- Zn5Pt4Ir [P4/mmm, No. 123]: DFT (r2SCAN) formation enthalpy -0.53 eV atom⁻¹
- ScPt3Al2 [P63/mmc]: DFT (r2SCAN) real part ε_1 of the complex permittivity for 633 nm light 0.88, imaginary part of the dielectric function at 633 nm 14
- In4Pt13Sc6 [Im-3m, No. 229]: DFT (r2SCAN) V/N 18.4 Å³ per atom
- Zn2NI [Pnma, No. 62]: DFT (r2SCAN) effective mass of electrons along the crystallographic c axis 0.20 mₑ, electron effective mass along b 0.20 mₑ, a-axis electron effective mass 0.22 mₑ